DFT results

Calculations on Sr3CoRu2O9 (P-3m1) with r²SCAN+U yield a gap slope with pressure of -14.5 meV/GPa, a calculated gap slope with log volume of 2.32 eV, a calculated least direct gap slope with log volume of 1.30 eV, a log moment slope with log volume of 0.21 and a hydrostatic bulk modulus of 160 GPa.
With DFT (PBEsol), we obtain for KBe2BO3F2 (R32) (started as C2) an energy of formation of -2.9 eV/atom.